ZrSi<sub>5</sub>Ge<sub>6</sub> (space group No. 156) by PET-MAD-S 1.6 (machine-learned potential) => volume of the conventional unit cell (12 atoms) 269.8 Å³, volume per atom 22.48 Å³
Be<sub>4</sub>PoTe<sub>3</sub> (space group No. 121) by HSE06+D3 => cell volume 348.6 Å³, number of atoms in the cell 16
MnSiO<sub>3</sub> (space group No. 14) by r²SCAN+rVV10 => unit cell volume (40 atoms) 451.2 Å³
FeCu<sub>3</sub>Sb<sub>4</sub>Te<sub>4</sub> (space group No. 6) by PET-OMat-S (machine-learned potential) (remark: not the ground state) => volume of the unit cell (Z = 1) 351.3 Å³, volume per atom 29.28 Å³
Cs<sub>2</sub>SnCl<sub>4</sub>I<sub>2</sub> (space group No. 139) by r²SCAN => cell volume V (18 atoms) 662.3 Å³, volume per atom 36.79 Å³
Sc2Au (space group Pnma) by r²SCAN => cell volume (Z = 4) 255.1 Å³
ScZnInO<sub>4</sub> (space group No. 160) by r²SCAN => unit cell volume (hexagonal axes) 266.6 Å³, number of formula units Z 3
Nb<sub>3</sub>MnP<sub>4</sub> (space group No. 194) by r²SCAN+rVV10 => cell volume 255.2 Å³, number of atoms in the cell 16, volume per atom 15.95 Å³
NiAs-type SnCu by r²SCAN => unit cell volume 74.40 Å³, number of formula units Z 2
La2PtSe (space group P4/mmm) by HSE06 => unit cell volume (4 atoms) 112.7 Å³
Sn4AsF4Cl (space group Cm) by rev-vdW-DF2 => volume of the unit cell 424.1 Å³, number of formula units Z 2
Cd<sub>2</sub>SSe (space group No. 115) by PET-MAD-S 1.6+D3(BJ) (machine-learned potential) => unit cell volume 106.4 Å³, number of formula units Z 1
Sc<sub>6</sub>Au<sub>5</sub>Ag (space group No. 65) by PBEsol => cell volume V 455.6 Å³, number of formula units Z 2
Hg5STe4 (space group R3m) by Stillinger-Weber (force field) => conventional cell volume (hexagonal axes) 952.4 Å³, number of formula units Z 3
Ti<sub>2</sub>Be<sub>3</sub>Ga (space group No. 166) by r²SCAN => conventional cell volume (hexagonal axes, Z = 3) 217.3 Å³
lautite (CuAsS) by PBEsol => unit cell volume 226.7 Å³, number of atoms in the cell 12
RhSCl (space group No. 186) by vdW-DF-cx => cell volume 114.8 Å³, number of formula units Z 2
elpasolite Cs<sub>2</sub>NaGdF<sub>6</sub> by r²SCAN => cell volume 750.4 Å³, number of atoms in the cell 40
GaSnSe<sub>3</sub> (space group No. 162) by r²SCAN+D3(BJ) => unit-cell volume (Z = 2) 258.6 Å³
Sr3Co4Ga4 (space group I-43m) by PBE => volume of the conventional unit cell (Z = 2) 433.2 Å³
Fe<sub>3</sub>Pd<sub>2</sub>Pt<sub>4</sub>Ni<sub>3</sub> (space group No. 10) by EAM (force field) => volume of the unit cell 153.8 Å³, number of formula units Z 1, volume per atom 12.82 Å³
V6AlZn (space group Amm2) by r²SCAN => unit cell volume 215.9 Å³, number of formula units Z 2
VWP<sub>2</sub> (space group No. 164) by PBEsol => volume of the unit cell 54.09 Å³, number of atoms in the cell 4, volume per atom 13.52 Å³
scheelite-type SrWO<sub>4</sub> by HSEsol => volume of the conventional unit cell 341.8 Å³, number of atoms in the cell 24
Ir<sub>2</sub>C (space group No. 58) by r²SCAN => unit cell volume (Z = 2) 72.34 Å³
Zr<sub>5</sub>In<sub>3</sub>Ga (space group No. 193) by r²SCAN => cell volume V (18 atoms) 391.5 Å³
Li2Pt3B (space group P4332) by revPBE+D3 => unit cell volume (24 atoms) 301.0 Å³
GeW<sub>2</sub>O<sub>6</sub> (space group No. 14) by r²SCAN+U => unit cell volume 196.2 Å³, number of atoms in the cell 18
Cs<sub>3</sub>B<sub>6</sub>H<sub>12</sub>Se<sub>4</sub>Br (space group No. 186) by r²SCAN => cell volume V 884.5 Å³, number of atoms in the cell 52
Ba<sub>6</sub>Cm<sub>2</sub>Mo<sub>3</sub>O<sub>18</sub> (space group No. 148) by r²SCAN+U => volume of the conventional unit cell (hexagonal axes, 174 atoms) 2692 Å³, volume per atom 15.47 Å³
ReAl<sub>2</sub> (space group No. 139) by r²SCAN => unit cell volume (6 atoms) 86.04 Å³
CaAl<sub>2</sub>O<sub>4</sub> (space group No. 11) by r²SCAN+rVV10 => cell volume V (14 atoms) 143.6 Å³, volume per atom 10.26 Å³